Calculated properties

B1 potassium fluoride, (001) biaxial strain, ε = +1.5% by WC => computed direct band gap 6.126 eV [expt.: unstrained KF (rocksalt, Fm-3m): band gap 10.7 eV]